- amorphous Fe0.69Ni0.16B0.15: DFT (r2SCAN) (remark: a learned potential made the glass) density 7.629 g/cm³, mean coordination 12.265, mean bond length 2.486 Å, formation energy 0.037 eV/atom
- Ag2In2Se3S (110) [C2], terminated by Ag over Se, Ag and Se, from the bulk band edges: r2SCAN+rVV10 surface ionization energy 5.7 eV
- PH4I [P4/nmm]: r2SCAN+rVV10 shifted to the HSE06 gap refractive index at 589 nm (across c) 2.10, refractive index at 589 nm (along c) 2.13
- ScCoSi3 [I4mm]: DFT (r2SCAN) width of hyperbolic range 0.00 eV, mean interband ε2 from 800 to 2500 nm 35
- BaSrMgSi2O7 [P21], at 300 K: DFT (r2SCAN) lattice thermal conductivity 2.7 W/(m K), isotopically pure lattice thermal conductivity 2.7 W/(m K), lattice thermal conductivity in 100 nm grains 2.0 W/(m K), lattice thermal diffusivity 1.3 mm²/s, isochoric heat capacity 2.02 MJ/(m³ K), heat capacity weighted anharmonic linewidth percent of frequency 2.5
- TlPSe2S [Immm]: r2SCAN+rVV10 mean Bader basin volume (Tl) 30.0 Å³, mean Bader basin volume (P) 13.3 Å³, mean Bader basin volume (Se) 31.5 Å³, mean Bader basin volume (S) 25.2 Å³
- Ta3B2 [P4/mbm]: DFT (r2SCAN) elastic constant (C11) 562 GPa, elastic constant (C12) 117 GPa, elastic constant (C13) 150 GPa, elastic constant (C33) 491 GPa, elastic constant (C44) 216 GPa, elastic constant (C66) 168 GPa
- cubic InP(100)/cubic SrO(100): r2SCAN+rVV10 work of separation 0.840 J/m², shortest distance across 2.18 Å, interface dipole 2.26 eV
- PdCuGa4 [I4/mcm]: DFT (r2SCAN) volume 16 Å³ per atom
- Zr4TaC4 [I4/m]: DFT (r2SCAN) elastic constant (C16) -2.3 GPa
- NiGaO3 [P-1]: DFT (HSE06) band gap of the HSE06 run from which G0W0 starts 2.14 eV
- Pb2(BO3)Br [P321], B monovacancy: r2SCAN with HSE06 band edges (remark: further charges may be stable) zero phonon line (electron capture at charge -2) 2.05 eV, relaxation energy (electron capture at charge -2) 0.99 eV, mean phonon energy (electron capture at charge -2) 29 meV, lower bound on the Huang Rhys factor (electron capture at charge -2) 33.6, classical barrier to nonradiative capture (electron capture at charge -2) 0.28 eV, emission peak if radiative (electron capture at charge -2) 1.06 eV
- YZnAsO [P4/nmm], Zn monovacancy, in the growth regime where the defect forms most readily: r2SCAN with HSE06 band edges (remark: further charges may be stable) formation energy with Fermi level in mid gap -0.32 eV
- C10H12N2O3S [P-1]: r2SCAN+rVV10 volume 10 Å³ per atom
- orthorhombic Cu3Al(001)/hexagonal WC(10-10), coincidence cell 4: r2SCAN+rVV10 work of separation 3.24 J/m², shortest distance across 1.98 Å, contact potential -0.686 eV
- CoAsO4 [Imma], Sn substituting for As, 1 in 4: r2SCAN+rVV10 calculated widest gap near the Fermi level 1.566 eV, calculated gap between filled and empty levels 0.000 eV
- Lu2ZrO5 [Cmcm], O monovacancy, Wyck. 8f, x/a = 0, y/b = 0.05, z/c = 0.62: r2SCAN with HSE06 band edges emission width at 300 K (hole capture at charge +1) 0.66 eV
- hexagonal RhTe(10-10)/cubic La2O3(110): r2SCAN+rVV10 (remark: this method failed a lab check: work of separation) work of separation 0.72 J/m²
- cubic TiS2 [Fd-3m]: PET-OMAD-S (machine-learned potential) (remark: without LO-TO splitting) highest zone-center phonon 366 cm⁻¹
- Rb3ScU2S6 [C2/m]: r2SCAN+rVV10 nearest neighbours (Sc–S) 2.66 Å, nearest neighbours (U–S) 2.81 Å, nearest neighbours (Rb–S) 3.27 Å
- CoTiTeO6 [P-31c]: r2SCAN+U highest phonon frequency 721 cm-1, mean phonon frequency 394 cm-1, Debye temperature of the mean phonon frequency 756 K, widest phonon gap 19 cm-1, zero point energy 73.3 meV/atom, isochoric specific heat at 298 K 0.495 J/(g K)
- Ti2As [Pnma]: DFT (r2SCAN) permittivity at 633 nm (ε1) 1.7, permittivity at 633 nm (ε2) 20
- Tl2CuAsO4 [P21]: DFT (r2SCAN) shear modulus 9.7 GPa, Young's modulus 25.2 GPa, Poisson ratio 0.30, density 7.18 g/cm³, hydrostatic bulk modulus 20.4 GPa, universal anisotropy index 1.1
- Na3AgS2 [Ibam]: DFT (r2SCAN) energy above hull 0.0 meV/atom, cohesive energy 3.03 eV/atom, density 2.89 g/cm³
- SrTiNbIr2 [I-4m2]: DFT (r2SCAN) reflectance (450 nm) 43 %, reflectance (550 nm) 43 %, reflectance (633 nm) 45 %, reflectance (650 nm) 45 %
- V6CoGa [Pm-3], spin-orbit: if heavy: r2SCAN with the coupling to phonons Sommerfeld coefficient γ in r2SCAN, with any correction for spin-orbit coupling 53.46 mJ/(mol K²)
- Na3(NH)(NH2) [Pm]: DFT (r2SCAN) energy above hull 15 meV/atom, cohesive energy 2.79 eV/atom, density 1.67 g/cm³
- Rb2CuCl3 [Pnma], p-type transport: r2SCAN + spin-orbit coupling (remark: The holes are so heavy that they may hop rather than move in bands, which the calculation assumes) Seebeck coefficient at 300 K (doping 1e+18 per cm³) 758 μV/K, Seebeck coefficient at 300 K (doping 1e+19 per cm³) 560 μV/K, Seebeck coefficient at 300 K (doping 1e+20 per cm³) 361 μV/K, Seebeck coefficient at 300 K (doping 1e+21 per cm³) 158 μV/K
- Mg3BN3 [P4/mmm], under uniaxial strain of -2.4% in the [110] direction: M06 calculated band gap 2.5 eV
- ScGaAl2O6 [P-3m1]: SevenNet-l3i5+D3(BJ) (machine-learned potential) formation energy -2.9 eV per atom
- C3H3CuN2 [P21/c]: r2SCAN+rVV10 elastic constant (C11) 44.3 GPa, elastic constant (C12) 16.2 GPa, elastic constant (C13) 13.5 GPa, elastic constant (C22) 21.4 GPa, elastic constant (C23) 11.2 GPa, elastic constant (C33) 14.0 GPa
- CeHf7O16 [P-1]: DFT (r2SCAN) elastic constant (C24) 14.3 GPa, elastic constant (C25) 1.9 GPa, elastic constant (C26) 16.9 GPa, elastic constant (C34) 1.8 GPa, elastic constant (C35) -7.2 GPa, elastic constant (C36) 29.7 GPa